compound	space group	method	result
Hf5Ge3	I4/mcm	r²SCAN	shear modulus 58 GPa; Young's modulus 152 GPa
AuCdSb	F-43m	r²SCAN	shear modulus 16.3 GPa; Young's modulus 45.9 GPa; Poisson ratio 0.41; density 9.94 g/cm³; hydrostatic bulk modulus 80.6 GPa; universal anisotropy index 0.29
Mg2NiRh2PdZn2	P-4m2	r²SCAN	shear modulus 66.7 GPa; Young's modulus 174 GPa; Poisson ratio 0.30; density 8.33 g/cm³; hydrostatic bulk modulus 146 GPa; universal anisotropy index 0.75
Ba2Rh3	P-3m1	GGA-PBEsol	shear modulus 9 GPa; Young's modulus 24 GPa
YSc3Se6	P21/m	r²SCAN	shear modulus 31.7 GPa; Young's modulus 80.7 GPa; Poisson ratio 0.27; density 4.87 g/cm³; hydrostatic bulk modulus 57.1 GPa; universal anisotropy index 0.62
Ag8CdAl6TcF32	P-1	r²SCAN	shear modulus 18 GPa; Young's modulus 48 GPa
L12 TaRh3	Pm-3m	r²SCAN	shear modulus 165 GPa; Young's modulus 416 GPa
Y3Fe4B4H2	I4/mmm	r²SCAN	shear modulus 70 GPa; Young's modulus 179 GPa